Simulation summary

formula & symmetry & theory & VBM spin splitting (r2SCAN) [meV] & energy of the split-off conduction band above the conduction band edge with the r²SCAN meta-GGA [eV] & conduction-band-edge spin splitting calculated with r²SCAN [meV] & CBM k-linear spin-splitting strength (r2SCAN+SOC) [eV Å] & r2SCAN Rashba fraction of the CBM spin texture [%] \\
\hline
Tl3TaO4 & I-43m & r2SCAN with spin-orbit coupling & 4 & 0.417 & 0.000 & 0.00 & 0.00 \\